DFT results

1. SrCaSn2 (P4/mmm, #123): DFT (r2SCAN) reflectance (450 nm) 40 %, reflectance (550 nm) 53 %, reflectance (633 nm) 63 %, reflectance (650 nm) 65 %
2. Zr5IrZn4 (P4/mmm, #123): DFT (r2SCAN) reflectance (450 nm) 52 %, reflectance (550 nm) 58 %, reflectance (633 nm) 57 %, reflectance (650 nm) 57 %
3. ScMn6Ge6 (P6/mmm): DFT (r2SCAN) reflectance (450 nm) 47 %, reflectance (550 nm) 48 %, reflectance (633 nm) 56 %, reflectance (650 nm) 56 %
4. La3Pd4Ge2 (C2/m, #12): DFT (r2SCAN) reflectance (450 nm) 44 %, reflectance (550 nm) 45 %, reflectance (633 nm) 55 %, reflectance (650 nm) 57 %
5. Ta3Ru4Ga (P4/mmm, #123): DFT (r2SCAN) reflectance (450 nm) 54 %, reflectance (550 nm) 53 %, reflectance (633 nm) 52 %, reflectance (650 nm) 51 %
6. ZrTi2In4 (I4/mmm, #139): DFT (r2SCAN) reflectance (450 nm) 40 %, reflectance (550 nm) 48 %, reflectance (633 nm) 49 %, reflectance (650 nm) 48 %
7. La2IrPdP2 (P-6m2, #187): DFT (r2SCAN) reflectance (450 nm) 39 %, reflectance (550 nm) 34 %, reflectance (633 nm) 41 %, reflectance (650 nm) 41 %
8. LaMg4Ag (P-62m, #189): DFT (r2SCAN) reflectance (450 nm) 57 %, reflectance (550 nm) 67 %, reflectance (633 nm) 67 %, reflectance (650 nm) 68 %
9. MgNiRh2C (P4/mmm): DFT (r2SCAN) reflectance (450 nm) 51 %, reflectance (550 nm) 60 %, reflectance (633 nm) 63 %, reflectance (650 nm) 63 %
10. SrZn6Ga2 (P4/mmm, #123): DFT (r2SCAN) reflectance (450 nm) 71 %, reflectance (550 nm) 69 %, reflectance (633 nm) 63 %, reflectance (650 nm) 62 %
11. ErRh3Si2 (P6/mmm, #191): DFT (r2SCAN) reflectance (450 nm) 43 %, reflectance (550 nm) 67 %, reflectance (633 nm) 62 %, reflectance (650 nm) 62 %
12. Hf2Ni2Sn (Cmmm): DFT (r2SCAN) reflectance (450 nm) 48 %, reflectance (550 nm) 46 %, reflectance (633 nm) 44 %, reflectance (650 nm) 45 %
13. Y4RuRh (I4_1/amd, #141): DFT (r2SCAN) reflectance (450 nm) 47 %, reflectance (550 nm) 42 %, reflectance (633 nm) 47 %, reflectance (650 nm) 48 %
14. La3PdZn2 (P4/mmm, #123): DFT (r2SCAN) reflectance (450 nm) 56 %, reflectance (550 nm) 56 %, reflectance (633 nm) 57 %, reflectance (650 nm) 58 %
15. Zr4BS3 (Cmmm, #65): DFT (r2SCAN) reflectance (450 nm) 35 %, reflectance (550 nm) 49 %, reflectance (633 nm) 54 %, reflectance (650 nm) 55 %
16. LaCo2Zn (R-3m, #166): DFT (r2SCAN) reflectance (450 nm) 53 %, reflectance (550 nm) 58 %, reflectance (633 nm) 59 %, reflectance (650 nm) 60 %
17. Sc5CuAg4 (P4/mmm): DFT (r2SCAN) reflectance (450 nm) 37 %, reflectance (550 nm) 33 %, reflectance (633 nm) 44 %, reflectance (650 nm) 47 %
18. SmOs2B2 (Fddd, #70): DFT (r2SCAN) reflectance (450 nm) 43 %, reflectance (550 nm) 52 %, reflectance (633 nm) 54 %, reflectance (650 nm) 54 %
19. MnSbS2 (R-3m, #166): DFT (r2SCAN) reflectance (450 nm) 46 %, reflectance (550 nm) 48 %, reflectance (633 nm) 54 %, reflectance (650 nm) 53 %
20. PdPt5Cu4 (P4/mmm, #123): DFT (r2SCAN) reflectance (450 nm) 57 %, reflectance (550 nm) 67 %, reflectance (633 nm) 70 %, reflectance (650 nm) 71 %
21. YAg6Al6 (Immm, #71): DFT (r2SCAN) reflectance (450 nm) 60 %, reflectance (550 nm) 59 %, reflectance (633 nm) 61 %, reflectance (650 nm) 61 %
22. Ba4Ir3Ag (Pm): DFT (r2SCAN) reflectance (450 nm) 46 %, reflectance (550 nm) 44 %, reflectance (633 nm) 44 %, reflectance (650 nm) 45 %
23. NiZn8 (I4/mmm): DFT (r2SCAN) reflectance (450 nm) 64 %, reflectance (550 nm) 71 %, reflectance (633 nm) 74 %, reflectance (650 nm) 76 %
24. CuAu5Al4 (Immm): DFT (r2SCAN) reflectance (450 nm) 63 %, reflectance (550 nm) 67 %, reflectance (633 nm) 66 %, reflectance (650 nm) 66 %